Q: What does r2SCAN+U give for lithium copper cobalt oxide (LiCuCo$_{3}$O$_{8}$) (C2/m, monoclinic)?
A: The total density of states (TDOS) at E$_{F}$ is 0.07 per eV per atom, the band-structure Sommerfeld coefficient γ$_{band}$ is 2.2 mJ/(mol K²) and the mass per unit volume is 4.71 g/cc.

Q: What does r2SCAN+U give for Ce5V2O12 (P1)?
A: The total density of states (TDOS) at E$_{F}$ is 0.80 per eV per atom, the band-structure Sommerfeld coefficient γ$_{band}$ is 35.5 mJ/(mol K²) and the mass per unit volume is 6.20 g/cc.

Task: estimate the r2SCAN+rVV10 result for PrYbSe3 (Cmcm) (remark: 4f levels left out).
Answer: total density of states (TDOS) at E$_{F}$ 0.30 per eV per atom, band-structure Sommerfeld coefficient γ$_{band}$ 3.50 mJ/(mol K²), mass per unit volume 6.93 g/cc, net magnetisation (Pr-4f moments not included) 0.00 μB per formula unit and E$_{form}$ (SOC) -2.070 eV atom⁻¹

Q: What does r2SCAN give for a-NiAuP (atomic ratio Ni:Au:P = 44:31:25) (remark: a learned potential made the glass; the alloy has partly unmixed)?
A: The total density of states (TDOS) at E$_{F}$ is 0.42 per eV per atom and the bare linear-in-T coefficient of the electronic specific heat is 1.19 ×10⁻⁴ k_B/K per atom.

Task: estimate the r2SCAN result for a-Ca$_{7}$Mg$_{3}$ (remark: a learned potential made the glass).
Answer: total density of states (TDOS) at E$_{F}$ 0.96 per eV per atom and bare linear-in-T coefficient of the electronic specific heat 2.8 ×10⁻⁴ k_B/K per atom

Task: estimate the r2SCAN result for a-TaNbPdB (atomic ratio Ta:Nb:Pd:B = 62:23:7:8) (remark: a learned potential made the glass).
Answer: total density of states (TDOS) at E$_{F}$ 0.78 per eV per atom and bare linear-in-T coefficient of the electronic specific heat 2.2 ×10⁻⁴ k_B/K per atom

Q: What does r2SCAN give for melt-quenched amorphous Ti$_{3}$Si$_{2}$ (remark: a learned potential made the glass)?
A: The total density of states (TDOS) at E$_{F}$ is 0.73 per eV per atom and the bare linear-in-T coefficient of the electronic specific heat is 2.0 ×10⁻⁴ k_B/K per atom.

Q: What does r2SCAN give for a-NiTiHf (atomic ratio Ni:Ti:Hf = 54:27:19) (remark: a learned potential made the glass)?
A: The total density of states (TDOS) at E$_{F}$ is 0.80 per eV per atom and the bare linear-in-T coefficient of the electronic specific heat is 2.3 ×10⁻⁴ k_B/K per atom.